First-principles data

crystal  method  field at which holes ionise 10⁴ times per cm [MV/cm]
0.5 µm of GaAs, doped to 1e15 cm⁻³  PBE bands matched to HSE06, with golden-rule ionisation and PBE phonon scattering in an energy-diffusion equation  0.296